- Ag(001) on In2O3(11−20) (corundum structure): r2SCAN+rVV10 with HSE06 band edges electron injection barrier -0.429 eV [measured: Ag on In2O3: Schottky barrier for electrons 0.22 eV (single crystal, melt-grown, cleaved in ultrahigh vacuum)]
- ZrNi2Ga on top of InAs (100): r2SCAN with HSE06 band edges (remark: this method failed its lab check) electron injection barrier -0.60 eV, hole injection barrier 0.84 eV
- In(101) on HfO2(210) (polar orthorhombic hafnia structure): r2SCAN+rVV10 with HSE06 band edges electron injection barrier 2.12 eV
- rhombohedral InSe (0001) contacted by α-Ga (111): r2SCAN+rVV10 with HSE06 band edges (remark: this method failed a lab check: a barrier's change between two metals on one substrate) electron injection barrier -0.22 eV, hole injection barrier 1.34 eV
- amorphous Hf0.8Be0.2O1.8/Si heterojunction: r2SCAN with hybrid band edges (remark: a learned potential made the glass; this method failed its lab check) conduction band offset (Hf0.8Be0.2O1.8 relative to Si) 1.493 eV, valence band offset (barrier for holes) 3.652 eV
- TiNi on top of Ge (100): r2SCAN with HSE06 band edges (remark: this method failed its lab check) electron injection barrier 0.36 eV, hole injection barrier 0.29 eV
- cubic ZnS (110) contacted by orthorhombic Pd3S (001): r2SCAN+rVV10 with HSE06 band edges (remark: this method failed a lab check: a barrier's change between two metals on one substrate) electron injection barrier 1.72 eV, hole injection barrier 1.69 eV
- Mo3Ge on GaAs(001): r2SCAN with HSE06 band edges (remark: this method failed its lab check) electron injection barrier 0.62 eV, hole injection barrier 0.61 eV
- Cu (111) on top of diamond-structured C (111): r2SCAN+rVV10 with HSE06 band edges electron injection barrier 3.81 eV
- rhombohedral RbHoO2 (0001) contacted by bcc Cr (111): r2SCAN+rVV10 with HSE06 band edges (remark: this method failed a lab check: a barrier's change between two metals on one substrate; 4f levels left out) electron injection barrier 4.33 eV, hole injection barrier 0.73 eV
- cubic CdTe (100) contacted by cubic LaSb (100): r2SCAN+rVV10 with HSE06 band edges (remark: this method failed a lab check: a barrier's change between two metals on one substrate) electron injection barrier 0.732 eV, hole injection barrier 0.560 eV
- Ta (110) on top of MgO (110): r2SCAN+rVV10 with HSE06 band edges electron injection barrier 2.39 eV
- CuGa2 on top of BeTe (001): r2SCAN with HSE06 band edges (remark: this method failed its lab check) electron injection barrier 1.63 eV, hole injection barrier 0.78 eV
- tetragonal AgAlS2 (110) contacted by hexagonal Ti2InN (0001): r2SCAN+rVV10 with HSE06 band edges (remark: this method failed a lab check: a barrier's change between two metals on one substrate) electron injection barrier 1.00 eV, hole injection barrier 2.20 eV
- Ni (111) on top of SnO2 (100): r2SCAN+rVV10 with HSE06 band edges electron injection barrier -0.10 eV
- Pt3Ga on top of AlAs (110): r2SCAN with HSE06 band edges (remark: this method failed its lab check) electron injection barrier 0.72 eV, hole injection barrier 1.27 eV
- rhombohedral Al2O3 (0001) contacted by cubic SrMg (110): r2SCAN+rVV10 with HSE06 band edges (remark: this method failed a lab check: a barrier's change between two metals on one substrate) electron injection barrier 3.39 eV, hole injection barrier 4.80 eV
- ScRh3 on top of diamond (100): r2SCAN with HSE06 band edges (remark: this method failed its lab check) electron injection barrier 4.20 eV, hole injection barrier 1.10 eV
- Bi (0001) on top of diamond-structured C (110): r2SCAN+rVV10 with HSE06 band edges electron injection barrier 4.12 eV
- Sc (10-10)/ML phosphorene junction: r2SCAN+rVV10 with HSE06 band edges (remark: the sheet didn't stay whole; this method failed a lab check: a barrier's change between two contacts, against spectra) electron injection barrier 1.054 eV, hole injection barrier 0.464 eV
- TiN(001) contact to Si(001) with phosphorus substituted for silicon at the interface, 1.35×10¹⁴/cm²: HSE06 (remark: an idealized interface; the same calculation in r2SCAN failed its lab check) Schottky barrier height for electrons, φBn 0.35 eV, hole barrier height 0.80 eV
- LaZn on BP(001): r2SCAN with HSE06 band edges (remark: this method failed its lab check) electron injection barrier 0.73 eV, hole injection barrier 1.21 eV
- IrSn on top of GaN (0001): r2SCAN with HSE06 band edges (remark: this method failed its lab check) electron injection barrier 0.97 eV, hole injection barrier 2.18 eV
- In (001)/ML Sb2Te3 junction: r2SCAN+rVV10 with HSE06 band edges (remark: this method failed a lab check: a barrier's change between two contacts, against spectra) electron injection barrier -0.228 eV, hole injection barrier 0.962 eV
- WNi4 on GaP(001): r2SCAN with HSE06 band edges (remark: this method failed its lab check) electron injection barrier 1.36 eV, hole injection barrier 0.87 eV
- WN on AlGaN2(10-10): r2SCAN with HSE06 band edges (remark: this method failed its lab check) electron injection barrier 1.61 eV, hole injection barrier 2.57 eV
- Fm-3m Ca(111) on P212121 BaSiO3(001): r2SCAN+rVV10 with HSE06 band edges (remark: this method failed a lab check: a barrier's change between two metals on one substrate) electron injection barrier 1.11 eV, hole injection barrier 5.35 eV
- cubic CdS (111)A contacted by hexagonal YCu5 (0001): r2SCAN+rVV10 with HSE06 band edges (remark: this method failed a lab check: a barrier's change between two metals on one substrate) electron injection barrier 0.390 eV, hole injection barrier 1.72 eV
- amorphous Y0.9Si0.1O1.33N0.15 on GaN: r2SCAN with hybrid band edges (remark: a learned potential made the glass; this method failed a lab check: barrier for electrons) conduction band offset (Y0.9Si0.1O1.33N0.15 relative to GaN) 1.525 eV
- tetragonal La2O2Te (103) contacted by hexagonal Mg (0001): r2SCAN+rVV10 with HSE06 band edges (remark: this method failed a lab check: a barrier's change between two metals on one substrate) electron injection barrier 1.09 eV, hole injection barrier 1.52 eV
- RuAl (110) on top of polar orthorhombic hafnia-structured HfO2 (110): r2SCAN+rVV10 with HSE06 band edges electron injection barrier 2.92 eV
- IrO2 on top of SiGe (110): r2SCAN with HSE06 band edges (remark: this method failed its lab check) electron injection barrier 0.34 eV, hole injection barrier 0.69 eV